Within r2SCAN, NaRhBi (space group P4/nmm) is found to have a volume of the unit cell (Z = 2) of 138.4 Å³.
CsSi3P3 (space group C2/m) was studied in r2SCAN+rVV10, where its volume of the unit cell (Z = 4) equals 678.4 Å³.
ScAu2 (space group I4/mmm) was studied in PET-OMat-S (machine-learned potential), where its volume of the unit cell (Z = 2) equals 112.2 Å³ and its volume per atom equals 18.70 Å³.
Pd2GaVO4 (space group R-3m) was studied in r2SCAN, where its volume of the unit cell (hexagonal axes, 24 atoms) equals 271.4 Å³.
Within r2SCAN, ordered Ag2Te0.5Se2.5 (space group I4/m) is found to have a volume of the unit cell (20 atoms) of 436.9 Å³.
Within MACE-MPA-0 (machine-learned potential), KTiO3 (space group P4mm) is found to have a volume of the unit cell of 77.81 Å³ and a number of atoms in the cell of 5.
CsLu3O5 (space group P-6m2) was studied in r2SCAN+rVV10, where its volume of the unit cell equals 141.4 Å³, its number of formula units Z equals 1 and its volume per atom equals 15.71 Å³.
Within r2SCAN, Mg3MoO6 (space group C2/m) is found to have a volume of the unit cell (Z = 2) of 211.0 Å³.
Within PBEsol, Co4GeSi3 (space group R3) is found to have a volume of the unit cell (hexagonal axes) of 263.3 Å³ and a number of formula units Z of 3.
Within PET-OMAD-S (machine-learned potential), FeTi (space group R-3m) is found to have a volume of the unit cell (hexagonal axes) of 74.42 Å³ and a number of atoms in the cell of 6.
CdPtAs2 (space group R3m) was studied in PW91, where its volume of the unit cell (hexagonal axes) equals 305.3 Å³, its number of atoms in the cell equals 12 and its volume per atom equals 25.44 Å³.
Within PBEsol, hcp Cd (space group P63/mmc) (remark: doubtful: it relaxed to a cell whose proportions differ from the given one's by over 8%) is found to have a volume of the unit cell of 41.48 Å³ and a number of atoms in the cell of 2.
Within SevenNet-l3i5+D3(BJ) (machine-learned potential), MgSn7O8 (space group R3m) is found to have a volume of the unit cell (hexagonal axes, Z = 3) of 895.7 Å³.
Within r2SCAN, MgZnTeSe (space group Pca21) is found to have a volume of the unit cell of 441.3 Å³ and a number of atoms in the cell of 16.
Th2Fe3B6 (space group Cmmm) was studied in r2SCAN, where its volume of the unit cell (Z = 2) equals 254.8 Å³ and its volume per atom equals 11.58 Å³.
Cu2HgGeSeS3 (space group Cm) was studied in r2SCAN, where its volume of the unit cell (16 atoms) equals 330.9 Å³ and its volume per atom equals 20.68 Å³.